| compound | symmetry | method | calculated Eg^dir [eV] |
|---|---|---|---|
| Sr6La4Zn3Ru2O20 | P1 | HSE06 | 2.07 |